Calculated properties

AgGeSiP₃ [Cm] by DFT (r2SCAN) => unit cell volume 241.3 Å³, number of atoms in the cell 12
calcium gallium silicide Ca₂GaSi₃ [Pmm2] by hybrid DFT (HSE06) => volume of the unit cell 125.4 Å³, number of atoms in the cell 6
lutetium yttrium aluminum oxide Lu₂YAlO₆ [R-3] by PET-OMAD-S (machine-learned potential) => volume of the unit cell (hexagonal axes) 372.9 Å³, number of formula units Z 3
Nb-In compound Nb₅In [P4/mmm] by DFT (r2SCAN) => unit cell volume 111.6 Å³, number of formula units Z 1
Hf4NbN5 [Immm] by PET-OMat-S (machine-learned potential) => unit cell volume (20 atoms) 230.6 Å³, volume per atom 11.53 Å³
Bi2S3 [R-3m] by r2SCAN+D4 => unit cell volume (hexagonal axes, Z = 3) 395.7 Å³, volume per atom 26.38 Å³
Ni2In-type Co₂Ge by DFT (r2SCAN) => conventional cell volume (6 atoms) 67.01 Å³
Ag7MgCd4Ge4S16 [P1] by r2SCANh => conventional cell volume (Z = 1) 740.8 Å³
TaNbO5 [Pm] by PET-MAD-S 1.6 (machine-learned potential) => volume of the unit cell 96.57 Å³, number of formula units Z 1
Mg-Cu-Ga compound Mg₂CuGa₈ [P4/mmm] by DFT (r2SCAN) => unit cell volume 190.6 Å³, number of atoms in the cell 11, volume per atom 17.33 Å³
rutile-type ZrO₂ by DFT (r2SCAN) => volume of the conventional unit cell (Z = 2) 77.16 Å³, volume per atom 12.86 Å³
Mo-Ru compound MoRu [P-3m1] by vdW-DF-cx => unit-cell volume (4 atoms) 58.29 Å³, volume per atom 14.57 Å³